According to SCAN, the (110) surface plane of chalcopyrite zinc tin antimonide (thickness t = 4.4 Å) has a surface ionization energy of 4.8 eV.
According to PBE, the (001) surface of LiF [Fm-3m] (17.6 Å film) has a surface ionization energy of 7.7 eV. Experimentally, LiF (Fm-3m) has a surface ionisation energy of 12 eV (photoemission threshold, Eg + Ea).
According to rev-vdW-DF2, an atomically thin sheet of InGa₅Te₆ [Cm, No. 8] (2-layer slab) has a surface ionization energy of 5.1 eV.
At the PBE level, the (100) surface of LaScAl2O6 [Imm2] (8.0 Å film) shows a surface ionization energy of 6.2 eV.
According to r²SCAN, the (110) surface of zinc-blende GaN [F-43m] (4.8 Å film) has a surface ionization energy of 5.8 eV. As measured, GaN (P63mc) has a surface ionisation energy of 7.5 eV (p-type; sum of electron affinity and band gap).
According to PBE0@PBE, the (0001) surface plane of alpha-quartz silica [P3₁21, No. 152] (thickness t = 12.9 Å) has a surface ionization energy of 10.2 eV. Experimentally, SiO2 (amorphous) has a surface ionisation energy of 9.4 eV.
According to LDA, an atomically thin sheet of In₂Ga₂S₃Te [Cm, No. 8] (2-layer slab) (remark: doubtful) has a surface ionization energy of 5.6 eV.
According to PBE, the (100) surface plane of Au₄N₃F₃ [C2, No. 5] (thickness t = 9.0 Å) has a surface ionization energy of 6.0 eV.
According to r²SCAN, a thin film exposing the (101̄0) face of indium nitride (InN) (around 12 angstroms thick, outermost indium swapped out for gallium) has an ionization energy of 5.6 eV.
At the HSE06 level, the (112̄0) surface plane of Al₂AsSb [R3m, No. 160] (thickness t = 12.7 Å) shows a surface ionization energy of 5.4 eV.
According to MS2, the (001) surface plane of SnGeO₄ [I4₁/a, No. 88] (thickness t = 8.0 Å) has a surface ionization energy of 8.1 eV.
According to PBE, the (110) surface plane of zinc-blende SnGe (6.5 Å film with H-terminated surfaces) has a surface ionization energy of 4.7 eV.